DFT results

Electrons in AgCuAl2Se4 (I-42m) was studied in HSE06 + SOC, where its maximum S²σ/τ at 300 K equals 1.7 ×10¹⁰ W/(m K² s), its maximum S²σ/τ at 600 K equals 4.5 ×10¹⁰ W/(m K² s) and its maximum S²σ/τ at 900 K equals 8.1 ×10¹⁰ W/(m K² s).
Within r2SCAN + SOC, n-type conduction in Pd$_3$PtS$_4$ (P4$_2$/m) (remark: The undoped crystal's own electrons and holes change the coefficient by 10 μV/K or more up to 10¹⁹ per cm³ at 300 K, up to 10²⁰ at 600 K and up to 10²⁰ at 900 K, and the second set's often at heavier doping and lower temperature too. Those values hang on the gap, and on giving electrons and holes the same relaxation time. r2SCAN usually makes a gap too narrow. HSE06 gives these bands a gap of 0.76 eV) is found to have a peak thermoelectric power factor per relaxation time at 300 K for a thermopower magnitude of 100 μV/K or more of 3.3 ×10¹⁰ W/(m K² s) and a peak thermoelectric power factor per relaxation time at 600 K for a thermopower magnitude of 100 μV/K or more of 17 ×10¹⁰ W/(m K² s).
Electrons in Cu2O (Imma) was studied in HSE06 + SOC, where its peak thermoelectric power factor per relaxation time at 600 K for a thermopower magnitude of 100 μV/K or more equals 5.6 ×10¹⁰ W/(m K² s) and its peak thermoelectric power factor per relaxation time at 900 K for a thermopower magnitude of 100 μV/K or more equals 12 ×10¹⁰ W/(m K² s).
Within r2SCAN + SOC, free holes in KC$_3$O$_5$N$_4$H (P$\bar{1}$) (remark: The holes are so heavy that they may hop rather than move in bands, which the calculation assumes) is found to have a maximum S²σ/τ at 300 K of 1.4 ×10¹⁰ W/(m K² s), a maximum S²σ/τ at 600 K of 1.5 ×10¹⁰ W/(m K² s) and a maximum S²σ/τ at 900 K of 1.3 ×10¹⁰ W/(m K² s).
Electrons in LaPS (Pnma) was studied in HSE06 + SOC, where its peak thermoelectric power factor per relaxation time at 600 K for a thermopower magnitude of 100 μV/K or more equals 6.5 ×10¹⁰ W/(m K² s) and its peak thermoelectric power factor per relaxation time at 900 K for a thermopower magnitude of 100 μV/K or more equals 13 ×10¹⁰ W/(m K² s).
N-type conduction in Ag$_2$CdSiSe$_2$S$_2$ (Fmm2) was studied in r2SCAN + SOC, where its maximum S²σ/τ at 300 K equals 1.6 ×10¹⁰ W/(m K² s), its maximum S²σ/τ at 600 K equals 4.5 ×10¹⁰ W/(m K² s) and its maximum S²σ/τ at 900 K equals 8.1 ×10¹⁰ W/(m K² s).
Holes in rock-salt CaS (Fm-3m) was studied in HSE06 + SOC, where its maximum S²σ/τ at 300 K equals 8.9 ×10¹⁰ W/(m K² s), its maximum S²σ/τ at 600 K equals 28 ×10¹⁰ W/(m K² s) and its maximum S²σ/τ at 900 K equals 51 ×10¹⁰ W/(m K² s).
Within HSE06 + SOC, electrons in Li2SnS3 (C2/c) is found to have a peak thermoelectric power factor per relaxation time at 300 K for a thermopower magnitude of 100 μV/K or more of 8.2 ×10¹⁰ W/(m K² s).